PET-OMAD-S (machine-learned potential) gives monoclinic ordered Cd0.5Zn0.5Se (Cm) a min. optical phonon freq. at Γ (imag. as negative) of 36.94 cm^-1. PET-OMAD-S (machine-learned potential) gives orthorhombic CdGe6W3Zn2 (Fmmm) a min. optical phonon freq. at Γ (imag. as negative) of -43.94 cm^-1. MACE-MPA-0 (machine-learned potential) gives chalcopyrite As2SiZn (at p = 2 GPa) a min. optical phonon freq. at Γ (imag. as negative) of 72.67 cm^-1. r²SCAN gives monoclinic BeP (C2/m) a min. optical phonon freq. at Γ (imag. as negative) of 220.9 cm^-1, a directionally averaged lattice thermal conductivity κ_L at 300 K of 44.79 W/mK and an average lattice thermal conductivity of the isotopically pure crystal at 300 K of 44.79 W/mK. GGA-PBEsol gives Hg2SSe (I-42d) a min. optical phonon freq. at Γ (imag. as negative) of 20.18 cm^-1 and a lattice thermal conductivity perpendicular to the c axis at 300 K of 1.031 W/mK. HSE gives LiY2AuO2Te2 (P-4m2) (+2.4% uniaxial strain along [100]) a min. optical phonon freq. at Γ (imag. as negative) of 30.83 cm^-1. MACE-MPA-0 (machine-learned potential) predicts that beta1-AlCu3 has a min. optical phonon freq. at Γ (imag. as negative) of 151.5 cm^-1. GGA-PBEsol gives cubic Ga2Mg6N (Fm-3m) a min. optical phonon freq. at Γ (imag. as negative) of 79.37 cm^-1.